Calculated properties

| Crystal | Space group | Theory | Remark | Result |
|---|---|---|---|---|
| monoclinic PtAl₇ | P2/m, no. 10 | DFT-LDA | - | conventional cell volume (Z = 1) 121.4 Å³ |
| monoclinic tantalum dioxide | P2₁/c, no. 14 | r2SCAN+rVV10 | - | unit cell volume 139.0 Å³; number of formula units Z 4; volume per atom 11.58 Å³ |
| tetragonal BaCaAsF | P4/nmm, no. 129 | DFT (PBEsol) | - | cell volume 206.7 Å³; number of formula units Z 2; volume per atom 25.84 Å³ |
| tetragonal W₅Re₃ | P4̄m2, no. 115 | r2SCAN meta-GGA | - | volume of the conventional unit cell (8 atoms) 124.8 Å³; volume per atom 15.60 Å³ |
| Zn3Se2S | Imm2 | BLYP | - | unit cell volume (Z = 2) 288.3 Å³; volume per atom 24.02 Å³ |
| tetragonal Na₂MgSn₅ | I4̄2d, no. 122 | r2SCAN meta-GGA | - | unit-cell volume 967.7 Å³; number of atoms in the cell 32; volume per atom 30.24 Å³ |
| rhombohedral ScAuSe₂ | R3̄m, no. 166 | BEEF-vdW | - | conventional cell volume (hexagonal axes) 326.6 Å³; number of atoms in the cell 12 |
| Rb2CdZrO4 | I-4 | r2SCAN meta-GGA | - | unit-cell volume 319.5 Å³; number of formula units Z 2 |
| monoclinic bis-boronic acid | P2₁/c, no. 14 | revPBE | it relaxed far from the starting structure | volume of the conventional unit cell (Z = 4) 624.4 Å³ |
| UO | Fm-3m | MS2 | - | cell volume V 111.2 Å³; number of formula units Z 4 |
| orthorhombic YAg₂Al₂ | Fmmm, no. 69 | HSE06 hybrid DFT | - | volume of the unit cell (Z = 4) 404.0 Å³; volume per atom 20.20 Å³ |
| monoclinic CuAlO(AsO₄) | P2₁/m, no. 11 | r2SCAN+U+rVV10 | - | unit cell volume 194.6 Å³; number of atoms in the cell 16; volume per atom 12.16 Å³ |
| hexagonal CaCu₄Ga | P6̄m2, no. 187 | r2SCAN meta-GGA | - | volume of the conventional unit cell (Z = 1) 91.86 Å³; volume per atom 15.31 Å³ |
| AlGa3As2Sb2 | C2 | r2SCAN meta-GGA | - | conventional cell volume 411.7 Å³; number of formula units Z 2 |
| cubic NbCo₄Al | F4̄3m, no. 216 | DFT-LDA | - | unit cell volume (Z = 4) 274.3 Å³ |
| tetragonal Pt₈Sn | I4/mmm, no. 139 | DFT (PBEsol) | - | unit cell volume (18 atoms) 277.9 Å³; volume per atom 15.44 Å³ |